By experiment, one obtains for Ca (fcc, Fm-3m, 4 atoms per cell) a conventional cell volume of 173.3 Å³.
By experiment, one obtains for CsClO4 (H0_5, F-43m, Z = 4, high-temperature cubic form, above 230 C) a conventional cell volume of 512 Å³.